DFT results

HSE06 predicts that monoclinic Fe2P2O7 (P21/c) has a calculated least direct gap of 4.04 eV.
HSE06 predicts that triclinic In(SeO3)(OH) (P-1) has a calculated least direct gap of 5.25 eV and a calculated band gap with spin-orbit coupling of 5.25 eV.
HSE06 predicts that monoclinic Sr2CuTaO6 (C2/m) has a calculated least direct gap of 1.63 eV, a calculated band gap with spin-orbit coupling of 1.64 eV and a calculated least direct gap with spin-orbit coupling of 1.64 eV.
HSE06 gives Ca4FeGa3O10 (P21/c) a calculated least direct gap of 3.72 eV.
HSE06 predicts that cubic SmHO (F-43m) (remark: 4f levels left out) has a calculated least direct gap of 5.07 eV.
r2SCAN+rVV10 gives orthorhombic Cd(NO3)2·4H2O (Fdd2) a calculated least direct gap of 4.22 eV.
GW (G0W0@r2SCAN) gives tetragonal KMgCl3 (P4/mbm) a calculated least direct gap of 8.37 eV, a quasiparticle weight at valence top of 0.82 and a quasiparticle weight at conduction bottom of 0.86.
HSE06 predicts that tetragonal Cs2NbSeBr5 (I4mm) has a calculated least direct gap of 2.25 eV and a calculated band gap with spin-orbit coupling of 2.11 eV.